Calculated properties

## Cu2CdGeSe2Te2 (space group C2)
HSE06 results
minimum first-shell coordination distance d_min of Se: 2.406 Å
longest Se–neighbour distance in the first coordination sphere: 2.683 Å